Sr4As2Se (I-42d); DFT (r2SCAN); magnetic moment per formula unit: 0.00 μB
C15 ZrV2; BEEF-vdW; magnetic moment: 0.00 μB per formula unit
Np2Zr3Si4 (#4); DFT (r2SCAN); net moment per formula unit: 9.71 μB
CaCd3Ge4P8 (#81); DFT (r2SCAN); total spin moment: 0.00 μB/formula unit
Sc2MnCo2Al (#12); mBEEF (remark: another spin order may be lower); magnetic moment per formula unit: 3.93 μB
Tm3AlO6 (#36); DFT (r2SCAN) (remark: 4f moments left out); net moment: 0.00 μB/formula unit
CaCoAuGe2 (F222); PBEsol+SOC (remark: another spin order may be lower); net magnetic moment: 1.28 μB per formula unit
La2Be30Si3 (#174); DFT-PBEsol; net moment: 0.00 μB/formula unit
Ba2LaIrO6 (#12); hybrid DFT (HSE06) (remark: other calculations of this phase find no net moment); magnetic moment: 2.0 μB per formula unit
RuCo3N (C2); DFT-PBEsol (remark: another spin order may be lower); total spin moment: 3.70 μB/formula unit
CsCl-type CoSi (Pm-3m); DFT (LDA); total magnetic moment per formula unit: 0.29 μB
BaFe2GeSe6 (#15); DFT (r2SCAN); total spin moment: 0.00 μB per formula unit